Calculated properties

compound	space group	method	remark	net moment [μB/formula unit]
MnFe2PtNi2	P4mm	LDA	doubtful	0.00
Ba2RhH5	Pmn21	r2SCAN	-	0.00
CoRe2O8	P-3m1	r2SCAN+rVV10	-	3.00
La4ZnNi3O10	P-1	PBEsol	another spin order may be lower	2.47
Cd3O2Cl2	P21/c	r2SCAN	-	0.00
Mo2Te3Se	P-6m2	r2SCAN+rVV10	-	0.00
GaSbO4	I41md	r2SCAN+rVV10	-	0.00
Na2LaGdTe4	P2/m	r2SCAN+rVV10	-	0.00
Ti4Au3Cd5	P4/mmm	r2SCAN+rVV10	-	0.00
CoNiAgIr	Pmm2	r2SCAN	another spin order may be lower	3.68
HoAu2	I4/mmm	HSE06	other calculations of this phase find no net moment	4.08
LiCl	Pa-3	r2SCAN0	-	0.00
Na2MgF4	Pbam	r2SCAN	-	0.00
Sr3SbI3	Pm-3m	r2SCAN+rVV10	-	0.00
CuZnPdF6	P-31c	r2SCAN	-	1.00
NbPtGa	F-43m	r2SCAN	-	0.00
Pd2Pt4Te11	P-3m1	r2SCAN+rVV10	-	0.00
V5Te8	C2/m	r2SCAN	-	9.18
MgP2H4	I-4m2	r2SCAN	-	0.00
CoPtPdNi	I-4m2	vdW-DF-cx	-	3.21
MnCoNi6	P4/mmm	LDA	-	8.62
V3O7	C2	r2SCAN	the magnetic order is undecided	0.97
NaN3	P-6m2	r2SCAN	-	0.00
KAc2OsSe6	Fm-3m	r2SCAN+SOC	another spin order may be lower	2.77